Within DFT-HSE06, La_Zr-C_O in ordered Hf₀.₅Zr₀.₅O₂ (Pc) (an ordered alloy) (remark: shallow levels aren't counted) is found to have a lowest stable charge state q_min of -3 e.

Within DFT-HSE06, the point defect Cuᵢ in α-Al₂O₃ (remark: the host may rearrange around Cu_i(-1); shallow levels aren't counted) is found to have a lowest stable charge state q_min of -1 e.